crystal, symmetry, system, method, result
MnFeB2, P21/m, "(100) surface, ending in MnB over FeB", r²SCAN, outward relaxation of surface Mn atoms relative to the slab center 0.02 Å; outward relaxation of surface B atoms relative to the slab center -0.14 Å
MnCoGa2, P4/mmm, "(001) surface plane, top layer half a layer of Mn, then Ga", r²SCAN, outward relaxation of surface Mn atoms relative to the slab center -0.17 Å